DFT results

At the HSE06 + SOC level, the interface of Al$_{0.4375}$Ga$_{0.5625}$Sb with Al$_{0.0625}$Ga$_{0.9375}$Sb, strained to Al$_{0.0625}$Ga$_{0.9375}$Sb (001) shows a conduction band discontinuity ΔE$_c$ (positive if higher in Al$_{0.0625}$Ga$_{0.9375}$Sb) of -0.324 eV, a valence band discontinuity ΔE$_v$ (positive if higher in Al$_{0.4375}$Ga$_{0.5625}$Sb) of -0.160 eV, a theoretical band gap E$_g$ of Al$_{0.4375}$Ga$_{0.5625}$Sb of 1.121 eV and a theoretical band gap E$_g$ of Al$_{0.0625}$Ga$_{0.9375}$Sb of 0.637 eV. At the HSE06 + SOC level, the interface of AlAs$_{0.75}$Sb$_{0.25}$ with In$_{0.25}$Al$_{0.4375}$Ga$_{0.3125}$As, strained to AlAs$_{0.75}$Sb$_{0.25}$ (001) shows a conduction band discontinuity ΔE$_c$ (positive if higher in In$_{0.25}$Al$_{0.4375}$Ga$_{0.3125}$As) of -0.137 eV, a valence band discontinuity ΔE$_v$ (positive if higher in AlAs$_{0.75}$Sb$_{0.25}$) of 0.020 eV, a theoretical band gap E$_g$ of AlAs$_{0.75}$Sb$_{0.25}$ of 1.620 eV and a theoretical band gap E$_g$ of In$_{0.25}$Al$_{0.4375}$Ga$_{0.3125}$As of 1.503 eV. According to HSE06 + SOC, In0.9375Al0.0625As0.5P0.5/In0.25Ga0.75As on InP(001) has a conduction band discontinuity ΔE$_c$ (positive if higher in In$_{0.25}$Ga$_{0.75}$As) of -0.094 eV, a valence band discontinuity ΔE$_v$ (positive if higher in In$_{0.9375}$Al$_{0.0625}$As$_{0.5}$P$_{0.5}$) of -0.269 eV, a theoretical band gap E$_g$ of In$_{0.9375}$Al$_{0.0625}$As$_{0.5}$P$_{0.5}$ of 0.972 eV and a theoretical band gap E$_g$ of In$_{0.25}$Ga$_{0.75}$As of 0.609 eV. According to HSE06 + SOC, the interface of Zn$_{0.875}$Mg$_{0.125}$Se$_{0.9375}$Te$_{0.0625}$ with GaAs$_{0.75}$P$_{0.125}$Sb$_{0.125}$, strained to Ge (110) (remark: this method failed a lab check: barrier for electrons) has a conduction band discontinuity ΔE$_c$ (positive if higher in GaAs$_{0.75}$P$_{0.125}$Sb$_{0.125}$) of -0.023 eV. According to HSE06 + SOC, the interface of In$_{0.125}$Ga$_{0.875}$N with GaN, strained to GaN (0001) has a conduction band discontinuity ΔE$_c$ (positive if higher in GaN) of 0.340 eV, a theoretical band gap E$_g$ of In$_{0.125}$Ga$_{0.875}$N of 2.746 eV and a theoretical band gap E$_g$ of GaN of 3.223 eV. According to HSE06 + SOC, the interface of Si with Si$_{0.8125}$Ge$_{0.1875}$, strained to Si$_{0.75}$Ge$_{0.25}$ (001) has a conduction band discontinuity ΔE$_c$ (positive if higher in Si$_{0.8125}$Ge$_{0.1875}$) of 0.144 eV, a valence band discontinuity ΔE$_v$ (positive if higher in Si) of -0.098 eV, a theoretical band gap E$_g$ of Si of 0.961 eV and a theoretical band gap E$_g$ of Si$_{0.8125}$Ge$_{0.1875}$ of 1.007 eV. At the HSE06 + SOC level, the interface of GaP$_{0.6875}$Sb$_{0.3125}$ with In$_{0.5}$Al$_{0.375}$Ga$_{0.125}$P, strained to GaAs (001) shows a conduction band discontinuity ΔE$_c$ (positive if higher in In$_{0.5}$Al$_{0.375}$Ga$_{0.125}$P) of -0.081 eV, a valence band discontinuity ΔE$_v$ (positive if higher in GaP$_{0.6875}$Sb$_{0.3125}$) of 0.825 eV, a theoretical band gap E$_g$ of GaP$_{0.6875}$Sb$_{0.3125}$ of 1.456 eV and a theoretical band gap E$_g$ of In$_{0.5}$Al$_{0.375}$Ga$_{0.125}$P of 2.200 eV. At the a dielectric-dependent hybrid + SOC level, the interface of PbSnO$_3$ with LaScO$_3$, strained to LaScO$_3$ (001) (remark: this method failed a lab check: barrier for electrons) shows a conduction band discontinuity ΔE$_c$ (positive if higher in LaScO$_3$) of 2.502 eV.